Simulation summary

With evGW0@r2SCAN, we obtain for Ga-site Re (ReGa) in GaAs (1 out of 16) a theoretical largest E$_g$ near the Fermi energy of 0.948 eV and a theoretical HOMO-LUMO energy gap ΔE$_{HL}$ of 0.948 eV. Measurements on undoped GaAs (F-43m) find a band gap of 1.42 eV (300 K, bulk).

With r2SCAN+rVV10, we obtain for Ca$_3$HgBr$_8$ (R$\bar{3}$m, No. 166) a nearest-neighbour Hg–Br distance of 2.84 angstrom and a nearest-neighbour Ca–Br distance of 2.87 angstrom.

With r2SCAN+U+rVV10, we obtain for NaCu$_2$TeCl$_8$ (P$\bar{1}$, No. 2) a magnitude of C$_Q$(Cu) of 42.7 MHz, a highest pure quadrupole resonance frequency of copper of 22.1 MHz, a V$_{zz}$(Te) of -8.38 ×10²¹ V/m² and a η$_Q$(Te) of 0.78.

With r²SCAN, we obtain for KLuS$_2$ (R$\bar{3}$m, No. 166) an energy offset between the first and second valence bands of 0.00 eV.

Calculations on C9H16O4 (P-1) with HSE06 yield a theoretical direct band gap of 5.66 eV and a theoretical energy gap including spin-orbit interaction of 5.66 eV.

With r²SCAN, we obtain for Ta2BeP (P21/m) a V$_{zz}$(Be) of -0.20 ×10²¹ V/m², a η$_Q$(Be) of 0.98, a magnitude of C$_Q$(Be) of 0.259 MHz, a highest pure quadrupole resonance frequency of beryllium of 0.149 MHz, a V$_{zz}$(P) of -0.73 ×10²¹ V/m² and a η$_Q$(P) of 0.79.

Calculations on BOS (P1, No. 1) with r2SCAN + SOC (remark: The undoped crystal's own electrons and holes change the coefficient by 10 μV/K or more up to 10¹⁸ per cm³ at 900 K, and the second set's often at heavier doping and lower temperature too. Those values hang on the gap, and on giving electrons and holes the same relaxation time. r2SCAN usually makes a gap too narrow. HSE06 gives these bands a gap of 2.17 eV) yield an intrinsic conductivity per unit relaxation time (σ/τ) along the best-conducting principal axis at T = 900 K of 0.012 ×10¹⁸ per Ω m s, a second-largest principal value of intrinsic σ/τ at 900 K of 0.0016 ×10¹⁸ per Ω m s and a smallest principal value of intrinsic σ/τ at 900 K of 0.00057 ×10¹⁸ per Ω m s.

Calculations on ordered W$_{0.75}$Mo$_{0.25}$S$_2$ (P$\bar{6}$m2, No. 187) with rev-vdW-DF2 yield a ΔE$_f$ of -0.99 eV/atom.

With HSE06 + SOC, we obtain for InGaSb (In fraction 0.6875)/InAlSb (In fraction 0.25), strained to In$_{0.6875}$Al$_{0.3125}$Sb (001) a conduction band offset E$_c$(second layer) − E$_c$(first layer) of 0.842 eV, a valence band offset E$_v$(first layer) − E$_v$(second layer) of 0.239 eV, a theoretical bandgap of the first layer of 0.0676 eV and a theoretical bandgap of the second layer of 1.15 eV.

Calculations on NbTe$_2$ (P6$_3$/mmc, No. 194) with LDA (VWN) yield a density of states N(E) averaged over approximately E$_F$ ± 0.4 eV of 0.665 states/eV per atom.

Calculations on BaAs$_2$Te$_2$Se$_6$ (P$\bar{1}$, No. 2) with r2SCAN+rVV10 yield a nearest-neighbour As–Se distance of 2.37 angstrom, a nearest-neighbour Te–Se distance of 2.54 angstrom and a nearest-neighbour Ba–Se distance of 3.34 angstrom.

Calculations on ordered Mg$_{0.5}$Cd$_{0.5}$S (Cm, No. 8) (temp. 300 K) with r²SCAN yield a median mean free path (MFP) of heat-conducting phonons of 130 nm, a thermal-conductivity-weighted median phonon group velocity of 2.4 km/s and a median relaxation time τ of the heat carriers of 58 ps.

Calculations on Pd$_3$Se$_4$ (Fd$\bar{3}$m, No. 227) (compare: mixture) with LDA against the same mixture relaxed again yield a LDA energy relative to the mixture of competing phases of 21 meV per atom.

Calculations on full-Heusler Ni$_2$MnSb with r²SCAN yield an elastic constant C$_{11}$ of 154 GPa, an elastic constant C$_{12}$ of 147 GPa and an elastic constant C$_{44}$ of 79.8 GPa.

Calculations on Cr$_9$(PO$_4$)$_8$ (P$\bar{1}$, No. 2) with HSE06 yield a theoretical band gap E$_g$ of 0.07 eV.

Calculations on V$_4$Au$_2$CN (P$\bar{3}$m1, No. 164) with r²SCAN yield a g(E$_F$) of 0.59 per eV per atom.